- Cs7Ni4F15 in P21/c: r2SCAN+U bulk modulus B 38 GPa
- Sc3ZrSn2C2 in No. 156: DFT (r2SCAN) bulk modulus B 109 GPa